Within HSE06, a randomly mixed alloy of CuInxRh1−xO2 (x = 0.5) (R-3m, rhombohedral) is found to have a bandgap calculated with spin–orbit coupling (SOC) of 2.46 eV and a computed bowing constant of the band gap of 1.06 eV.
Within HSE06+SOC, the InxAl1−xP (x = 0.8125)–InxGa1−xP (x = 0.5625) heterointerface, coherently strained to (001)-oriented In0.5625Ga0.4375P is found to have a conduction band step from In0.8125Al0.1875P to In0.5625Ga0.4375P of -0.020 eV, a valence band step from In0.5625Ga0.4375P to In0.8125Al0.1875P of -0.028 eV, a computed E_g(In0.8125Al0.1875P) of 1.864 eV and a computed E_g(In0.5625Ga0.4375P) of 1.816 eV.
Ba3Hf2TiO9 (P-3m1, trigonal) was studied in r2SCAN, where its highest polar LO phonon frequency equals 795 1/cm.
Within r2SCAN+U, MgNiCoF6 (P-31c) (at 300 K) is found to have a median mean free path of heat-carrying phonons of 30 nm, a thermal-conductivity-weighted median phonon group velocity of 3.2 km/s and a median lifetime of heat-carrying phonons of 8.8 ps.
Within r2SCAN+rVV10, melt-quenched amorphous Ag13Ge19Sb38Te30 (remark: a learned potential made the glass) is found to have a harmonic vibrational heat capacity per unit mass at 100 K of 0.181 J g⁻¹ K⁻¹, a harmonic vibrational heat capacity per unit mass at 150 K of 0.201 J g⁻¹ K⁻¹, a harmonic vibrational heat capacity per unit mass at 200 K of 0.210 J g⁻¹ K⁻¹, a harmonic vibrational heat capacity per unit mass at 250 K of 0.214 J g⁻¹ K⁻¹, a harmonic vibrational heat capacity per unit mass at room temperature of 0.216 J g⁻¹ K⁻¹ and a harmonic vibrational heat capacity per unit mass at 400 K of 0.219 J g⁻¹ K⁻¹.
La4AuGe3 (Pmm2, orthorhombic) was studied in r2SCAN, where its ρλ figure of merit along the worst transport axis equals 70.7 ×10⁻¹⁶ Ω m² and its transport spin polarization P_t equals 6 %.
Within PBEsol, Sc2V5Fe4Ni2Sb7 (I-4m2, tetragonal) is found to have a bulk elastic modulus of 142 GPa.
Rb2HgBr3Cl (Immm) was studied in r2SCAN+rVV10, where its distance to the convex hull equals 30 meV atom⁻¹, its cohesive energy (E_coh) equals 2.61 eV/atom, its density ρ equals 4.37 g/cm3 and its formation energy E_f calculated with spin–orbit coupling (SOC) equals -1.444 eV/atom.
Sm-type Dy was studied in r2SCAN, where its width of the hyperbolic frequency range equals 0.05 eV and its mean imaginary dielectric constant ε₂ due to interband transitions at wavelengths of 800 to 2500 nm equals 32.
Co3AgCu2 (P3m1) was studied in LDA, where its electronic DOS in a window of about ±0.2 eV centered on the Fermi energy equals 0.781 states/eV per atom, its spin polarisation near the Fermi level equals -59.01 % and its largest on-site spin moment equals 1.702 Bohr magnetons.
Within HSE06, Sn4Se3S (Pm, monoclinic) is found to have an optical permittivity ε_opt of 13.9, a refractive index n of 3.73, a refractive index anisotropy (Δn) of 0.245, a reflectivity below the band gap of 0.333 and a clamped-ion polarisability of 41.2 Å³ per formula unit.
Within r2SCAN, BeB2C2 (Pmmn, orthorhombic) is found to have a Froehlich coupling parameter of the electron polaron of 0.130, an electron polaron binding energy E_p of 15 meV, a conduction-band polaron mass of 0.21 mₑ, a Fröhlich polaron coupling constant for holes of 0.303 and a binding energy E_pol of a hole polaron of 34 meV.
Within r2SCAN, La4GaN2 (Cmcm, orthorhombic) is found to have a density ρ of 6.51 g/cm3.
Ba2GaTe4 (P21/m) was studied in HSE06, where its computed band gap equals 0.00 eV.
Within r2SCAN, TiIr6Al5 (Immm, orthorhombic) is found to have a spectral reflectance R(λ) at 450 nm of 45 %, a spectral reflectance R(λ) at 550 nm of 42 %, a spectral reflectance R(λ) at 633 nm of 48 % and a spectral reflectance R(λ) at 650 nm of 48 %.
Ti4NiSi (P4/mcc) was studied in r2SCAN, where its density ρ equals 5.05 g/cm3.